With r²SCAN, we obtain for La2ScTiO6 (space group P21/c) a net magnetic moment of 1.0 μB/formula unit.